DFT results

compound  space group  theory  VB1–VB2 splitting [eV]
BaScSe3  C2/m  r2SCAN+rVV10  0.19
C15H14O6  P21  r2SCAN+rVV10  0.00
La3AgSiS7  P63  r2SCAN meta-GGA  0.00
KLiTiS3  C2/c  r2SCAN meta-GGA  0.31
Li2SO4·H2O  P21  r2SCAN meta-GGA  0.00
Li7AuN2  Cmmm  r2SCAN meta-GGA  0.13
CsSrZnCl5  C2/c  r2SCAN+rVV10  0.00
C16H14Br2S2  P1  r2SCAN+rVV10  0.05
TlPF6  R-3m  r2SCAN meta-GGA  0.96
C8H12O4  P-1  r2SCAN+rVV10  0.08
Sc2Se3  R-3m  r2SCAN+rVV10  0.18
CO2 phase I  -  r2SCAN+rVV10  0.00